DFT results

| Formula | Symmetry | Functional | Result |
|---|---|---|---|
| RbCuCl₄ | P2₁/c | r²SCAN+rVV10 | unit-cell volume 319.7 Å³; number of atoms in the cell 12 |
| Ti2Ta3HgF2 | C2/m | r²SCAN+rVV10 | unit-cell volume 264.6 Å³; number of atoms in the cell 16 |
| NaRhS2 | R-3m | PET-MAD-S 1.6 (machine-learned potential) | unit-cell volume (hexagonal axes) 211.1 Å³; number of atoms in the cell 12; volume per atom 17.59 Å³ |
| Hg₂Zn₃Se₃Te₂ | Cm | Stillinger-Weber (force field) | unit-cell volume 538.8 Å³; number of formula units Z 2; volume per atom 26.94 Å³ |
| YAsO₂F₂ | P-4m2 | SevenNet-0 (machine-learned potential) | unit-cell volume (6 atoms) 78.70 Å³ |
| Sc₂Rh₃Ga | P-3m1 | PBEsol | unit-cell volume (Z = 2) 180.9 Å³; volume per atom 15.08 Å³ |
| PbCd₄Te₅ | Imm2 | r2SCAN | unit-cell volume 750.5 Å³; number of atoms in the cell 20 |
| CaBeC | P4/nmm | HSEsol | unit-cell volume 84.84 Å³; number of formula units Z 2 |
| ZnGa₂GeN₄ | Pmm2 | PET-OMat-S (machine-learned potential) | unit-cell volume 94.76 Å³; number of formula units Z 1 |
| B1 potassium bromide | - | WC | unit-cell volume 284.4 Å³; number of formula units Z 4 |
| wurtzite HgSe | P63mc | MACE-MPA-0 (machine-learned potential) | unit-cell volume (4 atoms) 124.3 Å³ |
| Pt₃SnBi₅ | P2/m | r2SCAN | unit-cell volume 472.0 Å³; number of atoms in the cell 18; volume per atom 26.22 Å³ |
| YCrOTe₂ | C2/m | r2SCAN | unit-cell volume 432.2 Å³; number of atoms in the cell 20 |
| Li₂CaSiO₄ (lithium calcium silicate) | I-42m | PBE | unit-cell volume (Z = 2) 169.6 Å³ |
| CaZnAs | C2/m | HSE06 | unit-cell volume (12 atoms) 276.7 Å³ |
| MgZnO2 | Pc | PET-MAD-S 1.6 (machine-learned potential) | unit-cell volume (16 atoms) 188.7 Å³; volume per atom 11.79 Å³ |